Simulation summary

r2SCAN meta-GGA gives Ti3AuO (Pm-3m) an enthalpy of formation of -1.42 eV atom⁻¹. DFT (PBEsol) gives RhNi2Ag3 (P4/mmm) (lattice parameters set to RhNi2Zn3 values) a minimum optical phonon frequency ω_min at the Γ point (imaginary modes negative) of 133.8 cm-1. r2SCAN meta-GGA predicts that LiGdCr2O8 (I-4m2) (remark: has imaginary modes; without LO-TO splitting) has a maximum zone-center phonon frequency (no LO-TO splitting) of 968 cm-1. r2SCAN meta-GGA predicts that Y3MgAgAu2Cd2 (Amm2) has a CIE L* of 82, a color coordinate a* of -2, a colour coordinate b* of 5 and a metric chroma C*ab of 5.